Calculated properties

Cd2Sn2Sb3P (C2), at 600 K by r2SCAN+rVV10 → percentage ratio of third-order to harmonic forces under classical thermal sampling 27, four-phonon scattering as a percentage of all scattering of heat-carrying phonons 25, percentage contribution of tunneling to thermal conductivity 5
CrTa3 (P4/mmm) by DFT (r2SCAN) → magnitude of the Cr spin magnetic moment with spin-orbit coupling 0.75 μB